PET-MAD-S 1.6 (machine-learned potential) gives TiAl (titanium aluminide) [R-3m] a unit cell volume (hexagonal axes) of 98.59 Å³, a number of formula units Z of 3 and a volume per atom of 16.43 Å³. DFT-LDA predicts that SnHfSi2O8 [Cmmm] has a volume of the unit cell (Z = 2) of 233.4 Å³ and a volume per atom of 9.723 Å³. PET-MAD-S 1.6 (machine-learned potential) gives Cu2GeS3 (copper germanium sulfide) [Cmc2_1] a unit-cell volume (Z = 4) of 439.2 Å³ and a volume per atom of 18.30 Å³. r2SCAN meta-GGA gives InGa2PSb2 [P3m1] a volume of the unit cell of 167.6 Å³, a number of formula units Z of 1 and a volume per atom of 27.93 Å³. revPBE predicts that Na2MnGe2Se6 [I4/mcm] has a cell volume of 1302 Å³, a number of atoms in the cell of 44 and a volume per atom of 29.60 Å³. MEAM (force field) gives hcp titanium a unit cell volume of 35.22 Å³ and a number of atoms in the cell of 2. DFT-LDA predicts that Ga2Al2BN5 [R3m] has a volume of the unit cell (hexagonal axes) of 292.1 Å³ and a number of formula units Z of 3. GFN1-xTB (tight binding) predicts that 4H-silicon [P6_3/mmc] has a unit cell volume of 176.0 Å³, a number of atoms in the cell of 8 and a volume per atom of 22.00 Å³. DFT (PBEsol) gives LiZnInSe3 [P1] a unit-cell volume of 147.2 Å³ and a number of atoms in the cell of 6. DFT-LDA gives KCuTiN2 [P-4m2] a unit cell volume (5 atoms) of 74.59 Å³. r2SCAN meta-GGA predicts that InGa2BN4 [Pm] has a cell volume V (8 atoms) of 86.98 Å³ and a volume per atom of 10.87 Å³. DFT (PBEsol) predicts that K2PdH6 [Fm-3m] has a volume of the conventional unit cell of 527.9 Å³ and a number of atoms in the cell of 36. DFT (PBEsol) predicts that BaSrTi2O6 (BST50) [I4mm] has a cell volume V of 249.3 Å³ and a number of atoms in the cell of 20. PET-OMAD-S+D3(BJ) (machine-learned potential) gives Mg2STe [I-42d] a unit cell volume of 422.6 Å³, a number of formula units Z of 4 and a volume per atom of 26.41 Å³. r2SCAN+rVV10 gives MgCd5S6 [Cm] a conventional cell volume (Z = 2) of 589.9 Å³ and a volume per atom of 24.58 Å³. PET-OMat-S (machine-learned potential) predicts that MnAlSbS [R3m] (remark: not the ground state) has a unit cell volume (hexagonal axes, 12 atoms) of 310.2 Å³.